Calculated properties

YMnBr [P-3m1]
functional: r²SCAN+rVV10
density: 4.94 g/cm³
cohesive energy: 4.09 eV/atom
states at Fermi level: 0.29 per eV per atom

InAlF6 [Imma]
functional: DFT-r2SCAN
density: 3.06 g/cm³
energy above competing phases: 24 meV/atom
cohesive energy: 4.72 eV/atom

SrCaPb [Pnma]
functional: DFT-PBE
density: 5.09 g/cm³
energy above competing phases: -38 meV/atom
cohesive energy: 2.75 eV/atom

Sr2Ca2Ag [I4/mmm]
functional: DFT-r2SCAN
density: 3.01 g/cm³
cohesive energy: 2.21 eV/atom
states at Fermi level: 1.20 per eV per atom